## Ta2Se8I (I422)
DFT-PBEsol results
volume of the unit cell: 1136 Å³
number of formula units Z: 4

## tetragonal Zn4GeSe5 (I4)
DFT (LDA) results
unit cell volume: 389.9 Å³
number of atoms in the cell: 20
volume per atom: 19.49 Å³

## tetragonal Tl2InSbS4 (I-42m)
DFT-PBE results
unit cell volume (Z = 2): 483.6 Å³

## tetragonal Fe9NiPd2 (P4/mmm)
EAM (force field) results
remark: doubtful: it relaxed to a cell whose proportions differ from the given one's by over 8%
unit cell volume: 145.4 Å³
number of atoms in the cell: 12
volume per atom: 12.11 Å³

## orthorhombic Cd4ZnTe5 (Imm2)
PET-OMAD-S (machine-learned potential) results
cell volume (20 atoms): 658.1 Å³
volume per atom: 32.91 Å³

## Sr2ZnP2 (Cmc21)
r²SCAN+rVV10 results
volume of the conventional unit cell (Z = 4): 499.4 Å³

## Sn5Si4Ge (R3m)
GFN1-xTB (tight binding) results
volume of the unit cell (hexagonal axes): 822.8 Å³
number of formula units Z: 3

## Y2Sc3Se6 (C2/m)
DFT-r2SCAN results
cell volume (Z = 2): 516.8 Å³

## tetragonal CdIn2S4 (P-42m)
DFT-PBEsol results
volume of the conventional unit cell (Z = 1): 176.3 Å³
volume per atom: 25.18 Å³

## orthorhombic VTe2 (Pnnm)
PET-OMat-S (machine-learned potential) results
remark: not the ground state
cell volume (6 atoms): 150.6 Å³

## Mg2CdZnTe4 (Pmm2)
DFT-HSE06 results
unit cell volume: 263.2 Å³
number of formula units Z: 1

## HfZrO4 (P2_1/c)
DFT-r2SCAN results
conventional cell volume (12 atoms): 151.7 Å³